When Cr4GeTe8 (#216) (300 K) is calculated with r2SCAN+rVV10, the upper cut-off frequency enclosing 50% of the integrated spectral thermal conductivity κ(ω) for 100 nm grains is 39 cm-1 and the upper cut-off frequency enclosing 90% of the integrated spectral thermal conductivity κ(ω) for 100 nm grains is 80 cm-1.
We ran r2SCAN on CuSnF6 (P-1) (at 300 K) and found that its upper cut-off frequency enclosing 50% of the integrated spectral thermal conductivity κ(ω) for 100 nm grains is 64 cm-1 and its upper cut-off frequency enclosing 90% of the integrated spectral thermal conductivity κ(ω) for 100 nm grains is 218 cm-1.
We ran r2SCAN+rVV10 on CdGa4Sb4S (R3m) (at 300 K) and found that its upper cut-off frequency enclosing 50% of the integrated spectral thermal conductivity κ(ω) for 100 nm grains is 58 cm-1 and its upper cut-off frequency enclosing 90% of the integrated spectral thermal conductivity κ(ω) for 100 nm grains is 109 cm-1.
We ran r2SCAN on Ag2CoCr2S6 (#12) (300 K) and found that its upper cut-off frequency enclosing 50% of the integrated spectral thermal conductivity κ(ω) for 100 nm grains is 93 cm-1 and its upper cut-off frequency enclosing 90% of the integrated spectral thermal conductivity κ(ω) for 100 nm grains is 179 cm-1.
When BaTi2O5 (#62) (300 K) is calculated with r2SCAN, the upper cut-off frequency enclosing 50% of the integrated spectral thermal conductivity κ(ω) for 100 nm grains is 84 cm-1 and the upper cut-off frequency enclosing 90% of the integrated spectral thermal conductivity κ(ω) for 100 nm grains is 371 cm-1.
We ran r2SCAN on AlN (#160) (600 K) and found that its upper cut-off frequency enclosing 50% of the integrated spectral thermal conductivity κ(ω) for 100 nm grains is 273 cm-1 and its upper cut-off frequency enclosing 90% of the integrated spectral thermal conductivity κ(ω) for 100 nm grains is 478 cm-1.
When BaRu6O12 (#85) (300 K) is calculated with r2SCAN, the upper cut-off frequency enclosing 50% of the integrated spectral thermal conductivity κ(ω) for 100 nm grains is 83 cm-1 and the upper cut-off frequency enclosing 90% of the integrated spectral thermal conductivity κ(ω) for 100 nm grains is 238 cm-1.
We ran r2SCAN on Sc2Se3 (#12) (600 K) and found that its upper cut-off frequency enclosing 50% of the integrated spectral thermal conductivity κ(ω) for 100 nm grains is 60 cm-1 and its upper cut-off frequency enclosing 90% of the integrated spectral thermal conductivity κ(ω) for 100 nm grains is 154 cm-1.
When Mg3CoCl8 (#166) (600 K) is calculated with r2SCAN+U+rVV10, the upper cut-off frequency enclosing 50% of the integrated spectral thermal conductivity κ(ω) for 100 nm grains is 63 cm-1 and the upper cut-off frequency enclosing 90% of the integrated spectral thermal conductivity κ(ω) for 100 nm grains is 151 cm-1.
When Na2Cu3Ge4O12 (#2) (600 K) is calculated with r2SCAN, the upper cut-off frequency enclosing 50% of the integrated spectral thermal conductivity κ(ω) for 100 nm grains is 60 cm-1 and the upper cut-off frequency enclosing 90% of the integrated spectral thermal conductivity κ(ω) for 100 nm grains is 267 cm-1.
We ran r2SCAN+rVV10 on Ba2Zn2Sb2O (#194) (300 K) and found that its upper cut-off frequency enclosing 50% of the integrated spectral thermal conductivity κ(ω) for 100 nm grains is 60 cm-1 and its upper cut-off frequency enclosing 90% of the integrated spectral thermal conductivity κ(ω) for 100 nm grains is 118 cm-1.
We ran r2SCAN on NaCa2Al2(PO4)2(OH)F4·2H2O (P21/m) (at 600 K) and found that its upper cut-off frequency enclosing 50% of the integrated spectral thermal conductivity κ(ω) for 100 nm grains is 70 cm-1 and its upper cut-off frequency enclosing 90% of the integrated spectral thermal conductivity κ(ω) for 100 nm grains is 249 cm-1.
We ran r2SCAN on Cs2TcF6 (#164) (300 K) and found that its upper cut-off frequency enclosing 50% of the integrated spectral thermal conductivity κ(ω) for 100 nm grains is 45 cm-1 and its upper cut-off frequency enclosing 90% of the integrated spectral thermal conductivity κ(ω) for 100 nm grains is 191 cm-1.
We ran r2SCAN on Ba2GeO4 (#62) (600 K) and found that its upper cut-off frequency enclosing 50% of the integrated spectral thermal conductivity κ(ω) for 100 nm grains is 42 cm-1 and its upper cut-off frequency enclosing 90% of the integrated spectral thermal conductivity κ(ω) for 100 nm grains is 215 cm-1.
We ran r2SCAN on ordered Mg0.5Zn0.5S (#156) (300 K) and found that its upper cut-off frequency enclosing 50% of the integrated spectral thermal conductivity κ(ω) for 100 nm grains is 87 cm-1 and its upper cut-off frequency enclosing 90% of the integrated spectral thermal conductivity κ(ω) for 100 nm grains is 153 cm-1.
When CrVMo2O6 (#146) (300 K) is calculated with r2SCAN+U, the upper cut-off frequency enclosing 50% of the integrated spectral thermal conductivity κ(ω) for 100 nm grains is 119 cm-1 and the upper cut-off frequency enclosing 90% of the integrated spectral thermal conductivity κ(ω) for 100 nm grains is 256 cm-1.